DFT results

With HSE03, we obtain for AlInZnO4 (#160) a calculated bandgap energy of 3.22 eV.

Calculations on InCsSiS4 (#5) with r2SCAN+rVV10 yield a modulus of rigidity of 8.3 GPa and a Young's modulus of 18.1 GPa.

Calculations on PtSnTe (Pca21) with HSE06 yield a calculated bandgap energy of 0.18 eV.

With LAK, we obtain for the neutral Al_Ta defect in Al12NbTa2Ti (#47) (32-atom cell, from the pure elements) (remark: doubtful: it includes the strain energy of another functional's geometry) a defect formation energy of 2.50 eV.

Calculations on Al5AsO9 (#147) with the Bethe-Salpeter equation (on r2SCAN's bands) yield a first bright exciton's total oscillator strength of 1.60 per nm³, a singlet–triplet exchange splitting of the lowest exciton of 1052.1 meV, an oscillator strength of the first bright exciton along its strongest polarization direction of 2.4 per nm³, a Bethe-Salpeter binding energy E_b of the first singlet exciton of 1.259 eV, an energy separation from S_1 to the first bright excitonic state of 0.000 meV and an offset above S_1 of the lowest singlet exciton that is not optically dark of 0.000 meV.

Calculations on Pb2SrS3 (#164) with HSE06 yield a calculated bandgap energy of 1.76 eV.

With r2SCAN, of the electrons alone, at long wavelengths, we obtain for Sn4In3P3S4 (#1) an index of refraction (n) of 3.376 and a linear birefringence of 0.106.

With r2SCAN+D3(BJ), we obtain for an ultrathin sheet of BiSbTe3 (#11) (2 layers) a cleavage energy E_cl of 0.32 J/m^2.

Measurements on Li2Si2O5 (Ccc2) find a refractive index of 1.558 (low-temperature form, at 589 nm, greatest principal value). Calculations on Li2Si2O5 (#37) with HSE06, on the structure from r2SCAN+rVV10, of the electrons alone, at long wavelengths yield a n (HSE06) of 1.541 and a birefringence at the HSE06 level of 0.013.

With PBEsol, we obtain for Mg7Sr2LiP2 (#129) a volumetric mass density of 2.57 g cm⁻³ and a DOS at E_F of 0.33 per eV per atom.

Calculations on BaSrIn4P4 (P-3m1) with r²SCAN yield a mean atomic volume of 27.3 Å^3/atom.

Calculations on 2H-AgCoO2 (P63/mmc) with r2SCAN+rVV10 yield a heat of formation of -1.04 eV atom⁻¹.

With r²SCAN, we obtain for FeSr2H6 (#225) a modulus of rigidity of 37.4 GPa and a Young's modulus of 91 GPa.

With r²SCAN, we obtain for Cr2AlB2 (Cmmm) an energy width of the hyperbolic regime of 0.03 eV, a chroma of 7, a L* of 79, an a* of -1, a b* of 7 and a lowest principal plasma energy of 1.09 eV.

With rev-vdW-DF2, we obtain for AuHg2TlO4 (#87) a heat of formation of -0.34 eV atom⁻¹.

Calculations on Tl2SBr6 (#225) with r2SCAN+rVV10 yield a mean atomic volume of 29.1 Å^3/atom.